Within DFT (r2SCAN), the samarium osmium oxide Sm3OsO7 [Cmcm] is found to have an absolute local spin moment on Os with SOC included and 4f moments omitted of 1.27 μ_B.